Task: estimate the r2SCAN+rVV10 result for Bi5S7 [C2/m].
Answer: energy width ΔE of the hyperbolic window 0.00 eV and mean imaginary part of the interband dielectric function from 800 to 2500 nm 8.7